rhombohedral V6Au (space group R-3, no. 148) / r²SCAN / (ρλ)_max (worst transport axis): 15.7 ×10⁻¹⁶ Ω m²
tetragonal CaY2Cu3 (space group P4/mmm, no. 123) / r²SCAN / (ρλ)_max (worst transport axis): 17.0 ×10⁻¹⁶ Ω m²
Nb2V4Ga3C3 (space group C2/c) / r²SCAN / (ρλ)_max (worst transport axis): 37.0 ×10⁻¹⁶ Ω m²
orthorhombic YMgZn10 (space group Pmmm, no. 47) / r²SCAN / (ρλ)_max (worst transport axis): 22.4 ×10⁻¹⁶ Ω m²
orthorhombic Y2Cu2Zn (space group Immm, no. 71) / r²SCAN / (ρλ)_max (worst transport axis): 20.3 ×10⁻¹⁶ Ω m² / degree of spin polarization of the current: 5 %
hexagonal Zr2GaN (space group P63/mmc, no. 194) / r²SCAN / (ρλ)_max (worst transport axis): 19.9 ×10⁻¹⁶ Ω m²
tetragonal Hf3CoRh2 (space group P4/mmm, no. 123) / r²SCAN / (ρλ)_max (worst transport axis): 48.6 ×10⁻¹⁶ Ω m²
Ca3Ag2InAl6 (space group R-3m) / r²SCAN / (ρλ)_max (worst transport axis): 25.9 ×10⁻¹⁶ Ω m²
tetragonal La4Cu2N (space group I4/mmm, no. 139) / r²SCAN / (ρλ)_max (worst transport axis): 47.4 ×10⁻¹⁶ Ω m²
rhombohedral MnZr2TiS6 (space group R3, no. 146) / r²SCAN / (ρλ)_max (worst transport axis): 168 ×10⁻¹⁶ Ω m² / degree of spin polarization of the current: -99 %
tetragonal AcTl2O (space group P4/nmm, no. 129) / r2SCAN+rVV10 / (ρλ)_max (worst transport axis): 726 ×10⁻¹⁶ Ω m²
orthorhombic BaCaGaGe (space group Amm2, no. 38) / r²SCAN / (ρλ)_max (worst transport axis): 292 ×10⁻¹⁶ Ω m²
tetragonal SmOsSi3 (space group I4mm, no. 107) / r²SCAN / (ρλ)_max (worst transport axis): 21.0 ×10⁻¹⁶ Ω m²
monoclinic Ti3CS3 (space group P21/m, no. 11) / r²SCAN / (ρλ)_max (worst transport axis): 193 ×10⁻¹⁶ Ω m²
orthorhombic Sr3Pd2Au2Ge4 (space group Immm, no. 71) / r²SCAN / (ρλ)_max (worst transport axis): 39.4 ×10⁻¹⁶ Ω m²
orthorhombic Y2RhPdGa4 (space group Amm2, no. 38) / r²SCAN / (ρλ)_max (worst transport axis): 20.8 ×10⁻¹⁶ Ω m²
tetragonal MgIrAl5 (space group P4/mmm, no. 123) / r²SCAN / (ρλ)_max (worst transport axis): 17.8 ×10⁻¹⁶ Ω m²
Mn3Au5 (space group C2/m) / r²SCAN / (ρλ)_max (worst transport axis): 20.5 ×10⁻¹⁶ Ω m²
rhombohedral Ti4NbNi5Sn5 (space group R3m, no. 160) / r²SCAN / (ρλ)_max (worst transport axis): 109 ×10⁻¹⁶ Ω m²
orthorhombic Mg8AuGa2 (space group Immm, no. 71) / r²SCAN / (ρλ)_max (worst transport axis): 17.9 ×10⁻¹⁶ Ω m²
tetragonal SrMgZn2Ga (space group I4mm, no. 107) / r²SCAN / (ρλ)_max (worst transport axis): 14.0 ×10⁻¹⁶ Ω m²
tetragonal PdCuAu2 (space group P4/mmm, no. 123) / r²SCAN / (ρλ)_max (worst transport axis): 10.8 ×10⁻¹⁶ Ω m²
Sc4RhCu2Al (space group R-3m) / r²SCAN / (ρλ)_max (worst transport axis): 21.4 ×10⁻¹⁶ Ω m²
hexagonal Nb2VB6 (space group P6/mmm, no. 191) / r²SCAN / (ρλ)_max (worst transport axis): 11.1 ×10⁻¹⁶ Ω m²
Ca5Sn (space group Cmmm) / r²SCAN / (ρλ)_max (worst transport axis): 33.7 ×10⁻¹⁶ Ω m²
monoclinic W2Fe3Ir4 (space group C2/m, no. 12) / r²SCAN / (ρλ)_max (worst transport axis): 17.3 ×10⁻¹⁶ Ω m² / degree of spin polarization of the current: 1 %
monoclinic Ca2Pt2P (space group C2/c, no. 15) / r²SCAN / (ρλ)_max (worst transport axis): 67.5 ×10⁻¹⁶ Ω m²
tetragonal Ca2Pd5Zn2Sb (space group P4/mbm, no. 127) / r²SCAN / (ρλ)_max (worst transport axis): 38.9 ×10⁻¹⁶ Ω m²
tetragonal Mn6Zn2CN (space group P4/mmm, no. 123) / r²SCAN / (ρλ)_max (worst transport axis): 28.3 ×10⁻¹⁶ Ω m² / degree of spin polarization of the current: 54 %
tetragonal YCu2GaGe (space group P4/nmm, no. 129) / r²SCAN / (ρλ)_max (worst transport axis): 16.7 ×10⁻¹⁶ Ω m²
SrCaPdSi3 (space group Fmmm) / r²SCAN / (ρλ)_max (worst transport axis): 60.0 ×10⁻¹⁶ Ω m²
tetragonal Mg2Co5ZnB2 (space group P4/mbm, no. 127) / r²SCAN / (ρλ)_max (worst transport axis): 32.4 ×10⁻¹⁶ Ω m² / degree of spin polarization of the current: 41 %